First-principles data

Within DFT-r2SCAN, tetragonal Th$_2$N$_2$Te in I4/mmm is found to have a specific heat c$_v$ at 298 K of 0.171 J g⁻¹ K⁻¹.
orthorhombic Al$_5$P$_3$S$_3$ in Pmm2 was studied in DFT-r2SCAN, where its specific heat c$_v$ at 298 K equals 0.699 J g⁻¹ K⁻¹.